In2Se3 in Imm2, T/K = 600 | r2SCAN+rVV10 | median mean free path of heat carriers 7.2 nm | median heat-carrier speed 1.4 km s⁻¹ | thermal-conductivity-weighted median phonon lifetime 5.8 ps
BaPd4Au8 in I4/mmm | DFT (r2SCAN) | average Bader volume of Ba 22.6 Å3 | average Bader volume of Pd 15.9 Å3 | average Bader volume of Au 19.6 Å3
Cu2BeBr2Cl2 in Fmm2 | DFT-PBEsol | static dielectric constant 6
In6HfSc in P4/mmm | DFT (r2SCAN) | shear modulus 22.3 GPa | E 60.8 GPa | Poisson's ratio σ 0.36 | D_calc 8.46 g cm⁻³ | bulk modulus 73.3 GPa | universal anisotropy factor A_U 0.12
Fd-3m PrMg2(110)/Fd-3m La2Zr2O7(110) interface | r2SCAN+rVV10 with HSE06 band edges (remark: this method failed a lab check: a barrier's change between two metals on one substrate; 4f levels left out) | φ_Bn 1.18 eV | φ_Bp 4.37 eV
Pd9Ti2Mg in P4/mmm | DFT (r2SCAN) | mean net atomic charge of Mg from Bader analysis 1.60 e | mean net atomic charge of Ti from Bader analysis 1.59 e | mean net atomic charge of Pd from Bader analysis -0.53 e
CrPO4F in C2/c | r2SCAN+U | shear modulus 38.3 GPa | E 99.7 GPa | Poisson's ratio σ 0.30 | D_calc 3.37 g cm⁻³ | bulk modulus 81.7 GPa | universal anisotropy factor A_U 3.0
Ba7Zr(BO3)6 in R-3, B vacancy, in the growth that favours it most | r2SCAN with HSE06 band edges | formation energy at the VBM for charge state +2 0.81 eV | formation energy at the VBM for charge state +1 1.41 eV | formation energy at the VBM for charge state 0 2.79 eV | formation energy at the VBM for charge state -1 4.89 eV | formation energy at the VBM for charge state -2 7.97 eV | formation energy at the VBM for charge state -3 10.68 eV
MnSrTeO6 in P312 | r2SCAN+U | bulk modulus divided by modulus of rigidity 2.03 | longitudinal elastic wave velocity (v_l) 6.00 km s⁻¹ | transverse elastic wave velocity v_t 3.27 km s⁻¹ | Debye-averaged speed of sound 3.65 km s⁻¹ | Debye temperature 456 K | lower limit of lattice thermal conductivity 1.2 W/mK
RhSrGe in P2_13 | DFT (r2SCAN) | interband ε_2 at 3 eV 7.3 | interband ε_2 at 5 eV 4.8
C13H13F3O2 in P-1 | r2SCAN+rVV10 | volume 9 Å^3/atom
V6AgNi in Pm-3 | DFT (LDA) | electronic DOS in a window of about ±0.2 eV centered on the Fermi energy 1.458 states/eV per atom
Mg2Ca3Ba in P4/mmm | DFT (r2SCAN) (remark: metallic, and in good metals electrons carry most of the heat) | bulk modulus divided by modulus of rigidity 1.54 | longitudinal elastic wave velocity (v_l) 3.96 km s⁻¹ | transverse elastic wave velocity v_t 2.34 km s⁻¹ | Debye-averaged speed of sound 2.59 km s⁻¹ | Debye temperature 228 K | lower limit of lattice thermal conductivity 0.42 W/mK
BiMnSn2Se5 in Cmc21 | r2SCAN+rVV10 | ΔH_f -0.5 eV atom⁻¹
SnAl3Ti12 in Pmmm | DFT (r2SCAN) | number of electrons in occupied 3d states per Ti atom 2.9 | centre of gravity of the occupied Ti 3d states with respect to the Fermi energy -1.27 eV | number of electrons in occupied 3p states per Al atom 2.8 | centre of gravity of the occupied Al 3p states with respect to the Fermi energy -2.18 eV | number of electrons in occupied 5s states per Sn atom 1.3 | centre of gravity of the occupied Sn 5s states with respect to the Fermi energy -8.34 eV
Te2O5 in P2_1 | DFT (r2SCAN) | shear modulus 44.8 GPa | E 104 GPa | Poisson's ratio σ 0.17 | D_calc 5.58 g cm⁻³ | bulk modulus 42.2 GPa | universal anisotropy factor A_U 3.3 [experiment: density 5.69 g/cm³]
YP5O14 in C2/c, F on O's site, site 8f at 0.08 0.07 0.09, in the growth that favours it most | r2SCAN with HSE06 band edges | defect formation enthalpy with the Fermi energy at midgap 0.96 eV
P-6m2 MoP(10-10) on P41212 Ti5Si4(001) | r2SCAN+rVV10 | ideal work of separation 3.33 J/m² | minimum atom–atom distance between film and substrate 2.13 Å | contact potential difference V_CPD 1.39 eV
filled skutterudite Fe4CeP12 in Im-3, V_P center, under the most favorable growth conditions for the defect | r2SCAN with HSE06 band edges | defect formation enthalpy with the Fermi energy at midgap 3.32 eV
LuBi3O6 in R-3, interstitial H | hybrid DFT (HSE06) | (1+/1−) defect level above the top of the valence band 2.65 eV | (1+/1−) defect level below the bottom of the conduction band 0.81 eV
LuZnPO in R-3m | DFT (r2SCAN) | ΔH_f -2.0 eV atom⁻¹
Ga2Y4O9 in P2_1/c | hybrid DFT (HSE06) | magnetic moment per atom 0.0 μB per atom
Ca3BN3 in P4/mmm, electrons in the conduction band | HSE06 + spin-orbit coupling | Seebeck coefficient α for a doping density of 1e+18/cm³ at 900 K -525 uV/K | Seebeck coefficient α for a doping density of 1e+19/cm³ at 900 K -329 uV/K | Seebeck coefficient α for a doping density of 1e+20/cm³ at 900 K -153 uV/K
Al2O3 in C2/m | r2SCAN shifted to the HSE06 gap | long-wavelength refractive index 1.69 | ion-clamped dielectric constant 2.84 | n(589 nm) 1.70 | long-wavelength birefringence 0.008 | optical anisotropy Δn (589 nm) 0.008 | Abbe number 82 [experiment: Al2O3 (corundum, R-3c): size of the birefringence 0.008 (ruby and sapphire varieties); Al2O3 (phase not stated): electronic permittivity 3.1 (square of refractive index); Al2O3 (sapphire, R-3c): refractive index 1.769 (at 589.3 nm, 293 K)]